When Pt on Ga's site in amorphous Ga2O3 (mean over sites) is calculated with HSE06 (remark: this method missed its lab check; a learned potential made the glass), the E_t − E_V, vertical transition 0 → +1 is 0.47 eV, the vertical transition level (0 → +1), depth below the conduction band minimum is 3.28 eV, the E_t − E_V, vertical transition -1 → 0 is 1.31 eV, the vertical transition level (-1 → 0), depth below the conduction band minimum is 2.44 eV, the E_t − E_V, vertical transition -2 → -1 is 1.67 eV and the vertical transition level (-2 → -1), depth below the conduction band minimum is 2.08 eV.

We ran HSE06 on Li in an interstitial position (Li(i)) in a-AlMgO (atomic ratio Al:Mg:O = 28.6:14.3:57.1) (site-averaged) (remark: this method missed its lab check; a learned potential made the glass; only 2 of 6 sites gave a value) and found that its E_t − E_V, vertical transition 0 → +1 is 3.34 eV and its vertical transition level (0 → +1), depth below the conduction band minimum is 1.90 eV.

We ran HSE06 on Co in an interstitial position (Co(i)) in a-ZrAlO (atomic ratio Zr:Al:O = 18.2:18.2:63.6) (site-averaged) (remark: this method missed its lab check; a learned potential made the glass; often inside a band) and found that its E_t − E_V, vertical transition +2 → +3 is -0.45 eV and its vertical transition level (+2 → +3), depth below the conduction band minimum is 5.78 eV.

We ran HSE06 on a Ga vacancy (V(Ga)) in a-InGaZnO (atomic ratio In:Ga:Zn:O = 14.3:14.3:14.3:57.1) (site-averaged) (remark: this method missed its lab check; a learned potential made the glass; only 2 of 6 sites gave a value) and found that its E_t − E_V, vertical transition -3 → -2 is 0.71 eV and its vertical transition level (-3 → -2), depth below the conduction band minimum is 2.03 eV.